Crystal; Space group; Functional; Remark; Net magnetic moment [μB/formula unit]
HfTi4N4; I4/m; r2SCAN+rVV10; -; 0.00
B20-type MnGe; -; RPBE; other calculations of this phase find no net moment; 1.31
PdPbBi₂; P4/nmm, no. 129; r2SCAN; -; 0.00
Fe7Ni; I4/mmm; r2SCAN; -; 19.81
Ru₄IrCoSi₂; P4̄m2, no. 115; LDA; another spin order may be lower; 0.93
Bi₂RuTiO₆; P4/mmm, no. 123; PBEsol; -; 0.47
LaAgOTe; P4/mmm, no. 123; r2SCAN; -; 0.00
CsKYSc8Zr5N16; P2/m; r2SCAN; -; 0.00